{"formula": "CsGdSe3Zn", "sg": "Cmcm", "xc": "DFT (PBE)", "unit cell volume (Z = 4) [Å³]": 763.4, "volume per atom [Å³]": 31.81}
{"formula": "CoIrNbSi2", "sg": "I-4m2", "xc": "TM", "unit cell volume (10 atoms) [Å³]": 137.2}
{"formula": "Pb2CdSn3S6", "sg": "C2/m", "xc": "optB88-vdW", "unit cell volume (Z = 2) [Å³]": 625.4}
{"formula": "CsH4PdRb", "sg": "I-4m2", "xc": "DFT (PBEsol)", "unit cell volume (14 atoms) [Å³]": 312.4}
{"formula": "BMgN3Sr2", "sg": "P4/mmm", "xc": "HSE06 hybrid DFT", "unit cell volume (Z = 1) [Å³]": 110.9}
{"formula": "Hg4Mg11PdTe16", "sg": "I-42m", "xc": "HSEsol", "unit cell volume (64 atoms) [Å³]": 2093}
{"formula": "chalcopyrite-type zinc tin phosphide", "xc": "PET-MAD-S 1.6 (machine-learned potential)", "unit cell volume [Å³]": 362.9, "number of formula units Z": 4}
{"formula": "CdLuSn", "sg": "I4/mmm", "xc": "r2SCAN meta-GGA", "unit cell volume [Å³]": 290.6, "number of formula units Z": 4}
{"formula": "SrGe2", "sg": "P6/mmm", "xc": "r2SCAN meta-GGA", "unit cell volume (Z = 1) [Å³]": 77.04}
{"formula": "Mo3TaW2", "sg": "I4/mmm", "xc": "DFT (PBEsol)", "unit cell volume [Å³]": 378.2, "number of atoms in the cell": 24}
{"formula": "NiS2Zn", "sg": "C2/m", "xc": "PW91", "unit cell volume [Å³]": 133.2, "number of atoms in the cell": 8, "volume per atom [Å³]": 16.66}
{"formula": "Al2As5B2In4Sb3", "sg": "Amm2", "xc": "SCAN", "unit cell volume (Z = 2) [Å³]": 794.5}
{"formula": "C3HfSi3Ta5", "sg": "Cm", "xc": "SevenNet-0 (machine-learned potential)", "unit cell volume [Å³]": 342.7, "number of formula units Z": 2}
{"formula": "In3GaTe4", "sg": "P3m1", "xc": "PET-OMat-S+D3(BJ) (machine-learned potential)", "unit cell volume [Å³]": 269.7, "number of formula units Z": 1}
{"formula": "P2ScY2Zr", "sg": "Immm", "xc": "DFT (PBEsol)", "unit cell volume [Å³]": 240.9, "number of formula units Z": 2, "volume per atom [Å³]": 20.08}
{"formula": "Hf2NiP", "sg": "P21/m", "xc": "r2SCAN meta-GGA", "unit cell volume [Å³]": 128.7, "number of atoms in the cell": 8}
{"formula": "CoPtSi2Ti2", "sg": "P21/m", "xc": "SevenNet-0 (machine-learned potential)", "unit cell volume [Å³]": 168.0, "number of atoms in the cell": 12, "volume per atom [Å³]": 14.00}
{"formula": "F2Mn2OSe2Sr2", "sg": "I4/mmm", "xc": "HSE06 hybrid DFT", "unit cell volume [Å³]": 327.6, "number of formula units Z": 2}
{"formula": "BaPt4Sr3Te4", "sg": "C2/m", "xc": "HSE06 hybrid DFT", "unit cell volume [Å³]": 649.4, "number of atoms in the cell": 24, "volume per atom [Å³]": 27.06}
{"formula": "In4AsP3", "sg": "P-43m", "xc": "GFN1-xTB (tight binding)", "unit cell volume [Å³]": 215.4, "number of formula units Z": 1}
{"formula": "BaSiSr", "sg": "Pnma", "xc": "r2SCAN meta-GGA", "unit cell volume (Z = 4) [Å³]": 433.9}
{"formula": "F2O3S2", "sg": "P1", "xc": "r²SCAN+D4", "unit cell volume (7 atoms) [Å³]": 120.5}
{"formula": "half-Heusler TiNiSn", "sg": "F-43m", "xc": "vdW-DF-cx", "unit cell volume [Å³]": 203.3, "number of formula units Z": 4}
{"formula": "C2FeLa", "sg": "P41", "xc": "r2SCAN meta-GGA", "unit cell volume (Z = 4) [Å³]": 223.5, "volume per atom [Å³]": 13.97}